Calculated properties

triclinic Na<sub>2</sub>AgNiBr<sub>6</sub> [P1] / r²SCAN+U+rVV10 shifted to the HSE06 gap / computed absorption onset relative to the band gap: 0.05 eV / direct absorption onset at α = 10 μm⁻¹: 1.07 eV / optical absorption coefficient for vertical transitions at a wavelength of 589 nm: 21 per μm / ideal PCE at 0.5 μm absorber thickness (direct transitions only): 25.5 %
monoclinic BaNiN<sub>3</sub> [C2/m] / r²SCAN shifted to the HSE06 gap / computed absorption onset relative to the band gap: 0.21 eV / direct absorption onset at α = 10 μm⁻¹: 2.17 eV / optical absorption coefficient for vertical transitions at a wavelength of 589 nm: 3.4 per μm / ideal PCE at 0.5 μm absorber thickness (direct transitions only): 20.8 %